First-principles data

When AgGaSn2Bi4 in Cm is calculated with r2SCAN+rVV10, the E_compound − E_competing phases is 21 meV atom⁻¹ and the total DOS at the Fermi energy is 0.14 per eV per atom.